First-principles data

Sr₄YTi₅O₁₅ [C2/m] | r2SCAN+U | yttrium electric field gradient (Vzz): -2.23 ×10²¹ V/m² | asymmetry parameter of the electric field gradient at Y: 0.33
V₃Te₂ [I4/mmm] | r2SCAN+rVV10 | density of states at the Fermi level with spin-orbit coupling: 0.45 per eV per atom